{"compound": "Ba2YInSe5", "space_group": "Cmc2_1", "system": "at 300 K", "method": "r2SCAN+rVV10", "lattice thermal conductivity [W/(m K)]": 1.7, "isotopically pure lattice thermal conductivity [W/(m K)]": 1.8, "lattice thermal conductivity in 100 nm grains [W/(m K)]": 1.3, "lattice thermal diffusivity [mm²/s]": 1.3, "isochoric heat capacity [MJ/(m³ K)]": 1.35, "heat capacity weighted anharmonic linewidth percent of frequency": 1.5}
{"compound": "Sr4MgFe2O6S2", "space_group": "P-4m2", "system": "at 600 K", "method": "r2SCAN", "lattice thermal conductivity [W/(m K)]": 2.4, "isotopically pure lattice thermal conductivity [W/(m K)]": 2.4, "lattice thermal conductivity in 100 nm grains [W/(m K)]": 2.1, "lattice thermal diffusivity [mm²/s]": 0.98, "isochoric heat capacity [MJ/(m³ K)]": 2.46, "heat capacity weighted anharmonic linewidth percent of frequency": 5.4}
{"compound": "Mn3PS8", "space_group": "R-3m", "system": "at 600 K", "method": "r2SCAN+rVV10", "lattice thermal conductivity (a) [W/(m K)]": 21, "lattice thermal conductivity (b) [W/(m K)]": 21, "lattice thermal conductivity (c) [W/(m K)]": 1.4}
{"compound": "Sr2YbSbO6", "space_group": "P21/c", "system": "at 600 K", "method": "r2SCAN", "lattice thermal conductivity [W/(m K)]": 2.0, "isotopically pure lattice thermal conductivity [W/(m K)]": 2.0, "lattice thermal conductivity in 100 nm grains [W/(m K)]": 1.7, "lattice thermal diffusivity [mm²/s]": 0.69, "isochoric heat capacity [MJ/(m³ K)]": 2.83, "heat capacity weighted anharmonic linewidth percent of frequency": 5.7}
{"compound": "K2Mg(SeO3)2", "space_group": "R-3m", "system": "at 300 K", "method": "r2SCAN", "lattice thermal conductivity [W/(m K)]": 2.2, "isotopically pure lattice thermal conductivity [W/(m K)]": 2.2, "lattice thermal conductivity in 100 nm grains [W/(m K)]": 1.9, "lattice thermal diffusivity [mm²/s]": 0.98, "isochoric heat capacity [MJ/(m³ K)]": 2.21, "heat capacity weighted anharmonic linewidth percent of frequency": 4.2}
{"compound": "Mg(VO)2(PO4)2", "space_group": "C2/m", "system": "at 600 K", "method": "r2SCAN+U", "lattice thermal conductivity [W/(m K)]": 3.9, "isotopically pure lattice thermal conductivity [W/(m K)]": 3.9, "lattice thermal conductivity in 100 nm grains [W/(m K)]": 3.3, "lattice thermal diffusivity [mm²/s]": 1.3, "isochoric heat capacity [MJ/(m³ K)]": 3.06, "heat capacity weighted anharmonic linewidth percent of frequency": 3.2}
{"compound": "orthorhombic Sr2Si", "space_group": "Pnma", "system": "at 600 K", "method": "r2SCAN", "lattice thermal conductivity (a) [W/(m K)]": 0.75, "lattice thermal conductivity (b) [W/(m K)]": 0.87, "lattice thermal conductivity (c) [W/(m K)]": 0.82}
{"compound": "LaAlIrO6", "space_group": "P-31c", "system": "at 300 K", "method": "r2SCAN", "lattice thermal conductivity (a) [W/(m K)]": 5.1, "lattice thermal conductivity (b) [W/(m K)]": 5.1, "lattice thermal conductivity (c) [W/(m K)]": 4.2}
{"compound": "Ga3AsTeSe2", "space_group": "Cm", "system": "at 600 K", "method": "r2SCAN+rVV10", "lattice thermal conductivity [W/(m K)]": 3.1, "isotopically pure lattice thermal conductivity [W/(m K)]": 3.1, "lattice thermal conductivity in 100 nm grains [W/(m K)]": 2.2, "lattice thermal diffusivity [mm²/s]": 1.9, "isochoric heat capacity [MJ/(m³ K)]": 1.60, "heat capacity weighted anharmonic linewidth percent of frequency": 2.2}
{"compound": "NaScCl4", "space_group": "Pbcn", "system": "at 300 K", "method": "r2SCAN+rVV10", "lattice thermal conductivity [W/(m K)]": 0.93, "isotopically pure lattice thermal conductivity [W/(m K)]": 0.94, "lattice thermal conductivity in 100 nm grains [W/(m K)]": 0.85, "lattice thermal diffusivity [mm²/s]": 0.60, "isochoric heat capacity [MJ/(m³ K)]": 1.56, "heat capacity weighted anharmonic linewidth percent of frequency": 5.2}
{"compound": "Cs3SbS4 (cesium thioantimonate(V))", "space_group": "Pnma", "system": "at 300 K", "method": "r2SCAN+rVV10", "lattice thermal conductivity [W/(m K)]": 0.29, "isotopically pure lattice thermal conductivity [W/(m K)]": 0.29, "lattice thermal conductivity in 100 nm grains [W/(m K)]": 0.27, "lattice thermal diffusivity [mm²/s]": 0.26, "isochoric heat capacity [MJ/(m³ K)]": 1.09, "heat capacity weighted anharmonic linewidth percent of frequency": 7.0}
{"compound": "CoCr2Se3S", "space_group": "Cm", "system": "at 300 K", "method": "r2SCAN", "lattice thermal conductivity [W/(m K)]": 3.7, "isotopically pure lattice thermal conductivity [W/(m K)]": 3.7, "lattice thermal conductivity in 100 nm grains [W/(m K)]": 2.7, "lattice thermal diffusivity [mm²/s]": 1.8, "isochoric heat capacity [MJ/(m³ K)]": 2.09, "heat capacity weighted anharmonic linewidth percent of frequency": 1.5}